Formula, Space group, Theory, Direct absorption at 589 nm [per μm], Efficiency of an ideal solar cell 0.5 μm thick by direct absorption [%]
cubic LiBa2CuH6, No. 225, r2SCAN shifted to the HSE06 gap, 2.5, 22.0